Calculated properties

Compound	Space group	Functional	Result
Cu3Au-type Pt3Pb	-	vdW-DF2	conventional cell volume 80.38 Å³; number of formula units Z 1
WTaMoNi5	Cm	GGA-PBEsol	unit cell volume (Z = 2) 199.6 Å³
LiCaVO4	Cmcm	r²SCAN	conventional cell volume 356.7 Å³; number of formula units Z 4
wurtzite carborundum	-	GFN1-xTB (tight binding)	unit-cell volume 45.27 Å³; number of formula units Z 2